DFT results

| compound | symmetry | case | method | remark | result |
|---|---|---|---|---|---|
| Al2TeSeCl2 | Cm | - | HSE06 | - | calculated VBM–CBM gap 3.28 eV |
| Pd5AuIn4 | P4/mmm | +1% biaxial strain in the (100) plane | MS-B86bl | - | N(E) within ~0.2 eV of EF 0.345 states/eV per atom |
| orthorhombic MnFe₂Ge₃ | Cmmm, #65 | - | r2SCAN | - | elastic shear modulus 72.0 GPa; elastic modulus 176 GPa; Poisson's coefficient ν 0.22; theoretical density 7.23 g/cm³; bulk modulus (K) 106 GPa; A^U 0.38 |
| trigonal Sn₂ZnSSe₂ | P3m1, #156 | - | PBEsol | without LO-TO splitting | ω_max(Γ) 317 cm^-1 |
| amorphous Hf65Mg18Al17 oxide | - | - | r2SCAN+rVV10 | a learned potential made the glass; this method failed its lab check; its conductivities tend to be low | Allen–Feldman thermal conductivity κAF at T = 600 K 1.00 W/(m·K) |
| P3̄m1 SrZn₂P₂(0001) deposited on Pnma La₂TiO₅(001) | - | - | r2SCAN+rVV10 | - | ideal work of separation (W_sep) 0.941 J/m²; d_min (film–substrate) 1.91 angstrom; interface dipole Δ 1.85 eV |
| orthorhombic Ca₃Mg₂Zn₉ | Immm, #71 | - | r2SCAN | - | spectral width of the hyperbolic regime 0.00 eV; average interband dielectric loss factor ε″ over the 800–2500 nm band 48 |
| Bi5CoFe4O15 | P1 | - | r2SCAN+U | - | Bader partial charge averaged over Bi sites 1.94 e; Bader partial charge averaged over Co sites 1.64 e; Bader partial charge averaged over Fe sites 1.86 e; Bader partial charge averaged over O sites -1.25 e |
| tetragonal YAgCr₂O₈ | I4̄, #82 | free holes | HSE06+SOC | The holes are so heavy that they may hop rather than move in bands, which the calculation assumes | maximum PF/τ at room temperature 11 ×10¹⁰ W/(m K² s); maximum PF/τ at 600 K 12 ×10¹⁰ W/(m K² s); maximum PF/τ at 900 K 12 ×10¹⁰ W/(m K² s) |
| trigonal CsTlCaBr₆ | P312, #149 | - | r2SCAN+rVV10 | - | me* 1.10 m_e |
| tetragonal ordered Cd₀.₂Zn₀.₈Se | I4̄m2, #119 | Se-on-Cd antisite defect (Se(Cd)) | r2SCAN with HSE06 band edges | - | trap level Et − Ev (−/2−) 1.72 eV; trap depth Ec − Et (−/2−) 0.39 eV |
| monoclinic (O₂)SbF₆ | C2/m, #12 | - | r2SCAN+rVV10 | - | volume per atom 15.2 A^3/atom |
| monoclinic rhodium silicide | P2₁/c, #14 | - | r2SCAN | - | elastic constant C11 361 GPa; elastic constant C12 177 GPa; elastic constant C13 129 GPa; elastic constant C22 428 GPa; elastic constant C23 143 GPa; elastic constant C33 217 GPa |
| trigonal SrMgZn₂Ga₂ | P3̄m1, #164 | - | r2SCAN | - | magnitude of the Mg quadrupole coupling constant 0.498 MHz; highest nuclear quadrupole resonance frequency of magnesium 0.149 MHz; electric field gradient (EFG) Vzz at zinc nuclei 5.26 ×10²¹ V/m²; electric field gradient asymmetry η at the zinc nucleus 0.00; magnitude of the Zn quadrupole coupling constant 15.5 MHz; highest nuclear quadrupole resonance frequency of zinc 4.65 MHz |
| orthorhombic In₆TaVO₈ | Pmm2, #25 | - | PBEsol | - | volume per atom 18.6 A^3/atom |
| cubic Cs₂PoBr₆ | Fm3̄m, #225 | - | r2SCAN+rVV10 | - | B/G ratio 1.82; longitudinal wave speed cL 2.34 km s⁻¹; shear sound velocity 1.32 km s⁻¹; mean sound velocity vm 1.47 km s⁻¹; Debye temperature (ΘD) 132 K; κ_min 0.25 W/(m·K) |